Simulation summary

According to r2SCAN+rVV10, non-crystalline SiO2-Al2O3-TiO2 (16.3 mol% TiO2 and 8.7 mol% Al2O3, balance SiO2) (remark: a learned potential made the glass; this method failed its lab check; its conductivities tend to be low) has a Allen-Feldman thermal conductivity (600 K) of 1.03 W/(m K).

According to r2SCAN+rVV10, amorphous La47Al28Hf25 oxide (remark: a learned potential made the glass; this method failed its lab check; its conductivities tend to be low) has a Allen-Feldman thermal conductivity (600 K) of 0.840 W/(m K).

According to r2SCAN+rVV10, non-crystalline Al2O3-doped Ta2O5 (15 mol% Al2O3) (remark: a learned potential made the glass; this method failed its lab check; its conductivities tend to be low) has a Allen-Feldman thermal conductivity (100 K) of 0.353 W/(m K), a Allen-Feldman thermal conductivity (150 K) of 0.472 W/(m K), a Allen-Feldman thermal conductivity (200 K) of 0.558 W/(m K), a Allen-Feldman thermal conductivity (250 K) of 0.622 W/(m K), a Allen-Feldman thermal conductivity (400 K) of 0.736 W/(m K) and a Allen-Feldman thermal conductivity (500 K) of 0.775 W/(m K).

At the r2SCAN+rVV10 level, amorphous Si70Al30 oxynitride with 32% N (remark: a learned potential made the glass; this method failed its lab check; its conductivities tend to be low) shows a Allen-Feldman thermal conductivity (600 K) of 1.44 W/(m K).